| compound | theory | remark | vibrational thermal conductivity at 100 K in the Allen–Feldman model [W/mK] | vibrational thermal conductivity at 150 K in the Allen–Feldman model [W/mK] | vibrational thermal conductivity at 200 K in the Allen–Feldman model [W/mK] | vibrational thermal conductivity at 250 K in the Allen–Feldman model [W/mK] | vibrational thermal conductivity at 400 K in the Allen–Feldman model [W/mK] | vibrational thermal conductivity at 500 K in the Allen–Feldman model [W/mK] |
|---|---|---|---|---|---|---|---|---|
| lead lanthanum tellurium oxide glass (Pb/(Pb+La+Te) = 0.36, La/(Pb+La+Te) = 0.14) | r2SCAN+rVV10 | a learned potential made the glass; this method failed its lab check; its conductivities tend to be low | 0.248 | 0.304 | 0.341 | 0.367 | 0.409 | 0.422 |